film of Pnnm RuP2 (010) on I-42m NiSi3P4 (102) by r²SCAN+rVV10 with HSE06 band edges → band offset VBM(film) − VBM(substrate) -0.73 eV, band offset CBM(film) − CBM(substrate) -0.60 eV
Mg3Pb2HgS6 [No. 156], constrained to the Mg3Cd2HgS6 lattice by r2SCAN → softest optical mode frequency at q = 0 (negative if unstable) -41.12 cm-1